Simulation summary

Task: estimate the MACE-MPA-0 (machine-learned potential) result for Sr2CuSi [R3m].
Answer: bulk modulus 26 GPa